First-principles data

cubic NbFeCoGa [F-43m] / MACE-MPA-0 (machine-learned potential) / unit cell volume (Z = 4) 209.5 Å³
cubic vanadium dioxide [Fm-3m] / DFT-PBEsol / unit cell volume 103.9 Å³ / number of formula units Z 4
orthorhombic PtPdZn2 [Pmmm] / DFT-PBEsol / unit cell volume (Z = 1) 55.15 Å³
TaP [I41md] / N12-SX / unit cell volume 125.5 Å³ / number of formula units Z 4
trigonal MoSiC2 [P3m1] / PET-OMat-S (machine-learned potential) / unit cell volume 92.74 Å³ / number of formula units Z 2
ScNiAl5 [P4/mmm] / DFT-r2SCAN / unit cell volume 112.4 Å³ / number of formula units Z 1 / volume per atom 16.06 Å³
tetragonal V3B2 [P4/mbm] / DFT-PBEsol / unit cell volume (Z = 2) 96.88 Å³
cubic ZrIrZnIn [F-43m] / PET-OMat-S (machine-learned potential) / unit cell volume (Z = 4) 283.1 Å³
monoclinic Cd3O2S [Cc] / DFT-r2SCAN / unit cell volume 451.0 Å³ / number of formula units Z 4
tetragonal Cu4NiSe4 [I-42m] / DFT-r2SCAN / unit cell volume (18 atoms) 336.8 Å³
orthorhombic Ag2SnS2Te [Cmc21] / DFT-PBEsol / unit cell volume (24 atoms) 628.9 Å³
orthorhombic HfZr3Mo2Si4 [Amm2] / DFT-PBEsol / unit cell volume 332.7 Å³ / number of formula units Z 2